Calculated properties

[r²SCAN+rVV10] CuHg2GaSe4 (I-42m): root mean square atomic displacement (Se, ∥ c, 298 K) = 0.117 angstrom, root mean square atomic displacement (Se, ⊥ c, 298 K) = 0.122 angstrom
[r2SCAN] Sr10MgRu4O20 (I4/m): root mean square atomic displacement (O, ∥ c, 298 K) = 0.087 angstrom, root mean square atomic displacement (O, ⊥ c, 298 K) = 0.092 angstrom
[r2SCAN] ZnTiN2 (I-42d): root mean square atomic displacement (Zn, ∥ c, 298 K) = 0.083 angstrom, root mean square atomic displacement (Zn, ⊥ c, 298 K) = 0.078 angstrom, root mean square atomic displacement (Ti, ∥ c, 298 K) = 0.065 angstrom, root mean square atomic displacement (Ti, ⊥ c, 298 K) = 0.064 angstrom, root mean square atomic displacement (N, ∥ c, 298 K) = 0.078 angstrom, root mean square atomic displacement (N, ⊥ c, 298 K) = 0.073 angstrom
[r2SCAN] InAl2P3 (Cc): rms displacement of P along the a axis at 298 K = 0.084 angstrom, rms vibrational amplitude of P in the b direction at 298 K = 0.084 angstrom, root mean square atomic displacement (P, ∥ c, 298 K) = 0.085 angstrom
[r2SCAN] CdZnSeS (R3m): root mean square atomic displacement (Cd, ∥ c, 298 K) = 0.127 angstrom, root mean square atomic displacement (Cd, ⊥ c, 298 K) = 0.144 angstrom, root mean square atomic displacement (Zn, ∥ c, 298 K) = 0.118 angstrom, root mean square atomic displacement (Zn, ⊥ c, 298 K) = 0.122 angstrom, root mean square atomic displacement (Se, ∥ c, 298 K) = 0.107 angstrom, root mean square atomic displacement (Se, ⊥ c, 298 K) = 0.127 angstrom
[r²SCAN+rVV10] AuAlSe2 (Ibam): rms displacement of Se along the a axis at 298 K = 0.113 angstrom, rms vibrational amplitude of Se in the b direction at 298 K = 0.126 angstrom, root mean square atomic displacement (Se, ∥ c, 298 K) = 0.112 angstrom
[r2SCAN] tetragonal KCuF3 (I4/mcm): root mean square atomic displacement (K, ∥ c, 298 K) = 0.119 angstrom, root mean square atomic displacement (K, ⊥ c, 298 K) = 0.126 angstrom, root mean square atomic displacement (Cu, ∥ c, 298 K) = 0.074 angstrom, root mean square atomic displacement (Cu, ⊥ c, 298 K) = 0.088 angstrom, root mean square atomic displacement (F, ∥ c, 298 K) = 0.123 angstrom, root mean square atomic displacement (F, ⊥ c, 298 K) = 0.131 angstrom
[r²SCAN+rVV10] Ba2Mg2As2O (P63/mmc): root mean square atomic displacement (Ba, ∥ c, 298 K) = 0.099 angstrom, root mean square atomic displacement (Ba, ⊥ c, 298 K) = 0.095 angstrom, root mean square atomic displacement (Mg, ∥ c, 298 K) = 0.085 angstrom, root mean square atomic displacement (Mg, ⊥ c, 298 K) = 0.101 angstrom, root mean square atomic displacement (As, ∥ c, 298 K) = 0.104 angstrom, root mean square atomic displacement (As, ⊥ c, 298 K) = 0.088 angstrom
[r2SCAN] Sr3Al2N4 (Pnna): rms displacement of N along the a axis at 298 K = 0.091 angstrom, rms vibrational amplitude of N in the b direction at 298 K = 0.076 angstrom, root mean square atomic displacement (N, ∥ c, 298 K) = 0.093 angstrom
[r2SCAN] RbV5S8 (Cm): rms displacement of Rb along the a axis at 298 K = 0.134 angstrom, rms vibrational amplitude of Rb in the b direction at 298 K = 0.109 angstrom, root mean square atomic displacement (Rb, ∥ c, 298 K) = 0.129 angstrom, rms displacement of V along the a axis at 298 K = 0.084 angstrom, rms vibrational amplitude of V in the b direction at 298 K = 0.080 angstrom, root mean square atomic displacement (V, ∥ c, 298 K) = 0.083 angstrom
[r²SCAN+rVV10] Cs3Cu2Br5 (Pnma): rms displacement of Cs along the a axis at 298 K = 0.183 angstrom, rms vibrational amplitude of Cs in the b direction at 298 K = 0.168 angstrom, root mean square atomic displacement (Cs, ∥ c, 298 K) = 0.189 angstrom, rms displacement of Cu along the a axis at 298 K = 0.200 angstrom, rms vibrational amplitude of Cu in the b direction at 298 K = 0.233 angstrom, root mean square atomic displacement (Cu, ∥ c, 298 K) = 0.172 angstrom
[r²SCAN+U] Mn2Ge3O8 (C2/m): rms displacement of O along the a axis at 298 K = 0.075 angstrom, rms vibrational amplitude of O in the b direction at 298 K = 0.071 angstrom, root mean square atomic displacement (O, ∥ c, 298 K) = 0.071 angstrom
[r²SCAN+U] CsMnGa2(PO4)3·2H2O (C2/c): rms displacement of Ga along the a axis at 298 K = 0.076 angstrom, rms vibrational amplitude of Ga in the b direction at 298 K = 0.070 angstrom, root mean square atomic displacement (Ga, ∥ c, 298 K) = 0.071 angstrom, rms displacement of H along the a axis at 298 K = 0.189 angstrom, rms vibrational amplitude of H in the b direction at 298 K = 0.177 angstrom, root mean square atomic displacement (H, ∥ c, 298 K) = 0.184 angstrom
[r²SCAN+U] CaCoP2O7 (P-1): rms displacement of Ca along the a axis at 298 K = 0.121 angstrom, rms vibrational amplitude of Ca in the b direction at 298 K = 0.085 angstrom, root mean square atomic displacement (Ca, ∥ c, 298 K) = 0.107 angstrom, rms displacement of Co along the a axis at 298 K = 0.079 angstrom, rms vibrational amplitude of Co in the b direction at 298 K = 0.086 angstrom, root mean square atomic displacement (Co, ∥ c, 298 K) = 0.077 angstrom
[r2SCAN] Tl2AcPu3O12 (R-3m): root mean square atomic displacement (Tl, ∥ c, 298 K) = 0.126 angstrom, root mean square atomic displacement (Tl, ⊥ c, 298 K) = 0.193 angstrom, root mean square atomic displacement (Ac, ∥ c, 298 K) = 0.080 angstrom, root mean square atomic displacement (Ac, ⊥ c, 298 K) = 0.108 angstrom, root mean square atomic displacement (Pu, ∥ c, 298 K) = 0.085 angstrom, root mean square atomic displacement (Pu, ⊥ c, 298 K) = 0.081 angstrom
[r²SCAN+U] In2CrF6 (P-1): rms displacement of F along the a axis at 298 K = 0.144 angstrom, rms vibrational amplitude of F in the b direction at 298 K = 0.141 angstrom, root mean square atomic displacement (F, ∥ c, 298 K) = 0.135 angstrom
[r2SCAN] YbCoGa5 (P4/mmm): root mean square atomic displacement (Yb, ∥ c, 298 K) = 0.067 angstrom, root mean square atomic displacement (Yb, ⊥ c, 298 K) = 0.065 angstrom, root mean square atomic displacement (Co, ∥ c, 298 K) = 0.076 angstrom, root mean square atomic displacement (Co, ⊥ c, 298 K) = 0.068 angstrom, root mean square atomic displacement (Ga, ∥ c, 298 K) = 0.085 angstrom, root mean square atomic displacement (Ga, ⊥ c, 298 K) = 0.091 angstrom
[r²SCAN+U] FeB2O4 (P-1): rms displacement of Fe along the a axis at 298 K = 0.067 angstrom, rms vibrational amplitude of Fe in the b direction at 298 K = 0.069 angstrom, root mean square atomic displacement (Fe, ∥ c, 298 K) = 0.069 angstrom, rms displacement of B along the a axis at 298 K = 0.058 angstrom, rms vibrational amplitude of B in the b direction at 298 K = 0.065 angstrom, root mean square atomic displacement (B, ∥ c, 298 K) = 0.065 angstrom
[r2SCAN] NaMgF3 (Pnma): rms displacement of Na along the a axis at 298 K = 0.113 angstrom, rms vibrational amplitude of Na in the b direction at 298 K = 0.129 angstrom, root mean square atomic displacement (Na, ∥ c, 298 K) = 0.115 angstrom, rms displacement of Mg along the a axis at 298 K = 0.076 angstrom, rms vibrational amplitude of Mg in the b direction at 298 K = 0.076 angstrom, root mean square atomic displacement (Mg, ∥ c, 298 K) = 0.078 angstrom
[r²SCAN+rVV10] Ca2BiF (P21/c): rms displacement of F along the a axis at 298 K = 0.104 angstrom, rms vibrational amplitude of F in the b direction at 298 K = 0.101 angstrom, root mean square atomic displacement (F, ∥ c, 298 K) = 0.106 angstrom
[r2SCAN] X1-Tm2SiO5: rms displacement of Tm along the a axis at 298 K = 0.067 angstrom, rms vibrational amplitude of Tm in the b direction at 298 K = 0.061 angstrom, root mean square atomic displacement (Tm, ∥ c, 298 K) = 0.067 angstrom, rms displacement of Si along the a axis at 298 K = 0.062 angstrom, rms vibrational amplitude of Si in the b direction at 298 K = 0.057 angstrom, root mean square atomic displacement (Si, ∥ c, 298 K) = 0.063 angstrom
[r2SCAN] Ti8ON4 (P-4m2): root mean square atomic displacement (Ti, ∥ c, 298 K) = 0.060 angstrom, root mean square atomic displacement (Ti, ⊥ c, 298 K) = 0.071 angstrom, root mean square atomic displacement (O, ∥ c, 298 K) = 0.062 angstrom, root mean square atomic displacement (O, ⊥ c, 298 K) = 0.069 angstrom, root mean square atomic displacement (N, ∥ c, 298 K) = 0.062 angstrom, root mean square atomic displacement (N, ⊥ c, 298 K) = 0.062 angstrom
[r2SCAN] CaVOS2 (C2/m): rms displacement of O along the a axis at 298 K = 0.073 angstrom, rms vibrational amplitude of O in the b direction at 298 K = 0.091 angstrom, root mean square atomic displacement (O, ∥ c, 298 K) = 0.090 angstrom, rms displacement of S along the a axis at 298 K = 0.092 angstrom, rms vibrational amplitude of S in the b direction at 298 K = 0.079 angstrom, root mean square atomic displacement (S, ∥ c, 298 K) = 0.089 angstrom
[r2SCAN] NbCoB2 (Pnma): rms displacement of Nb along the a axis at 298 K = 0.053 angstrom, rms vibrational amplitude of Nb in the b direction at 298 K = 0.047 angstrom, root mean square atomic displacement (Nb, ∥ c, 298 K) = 0.050 angstrom, rms displacement of Co along the a axis at 298 K = 0.051 angstrom, rms vibrational amplitude of Co in the b direction at 298 K = 0.066 angstrom, root mean square atomic displacement (Co, ∥ c, 298 K) = 0.052 angstrom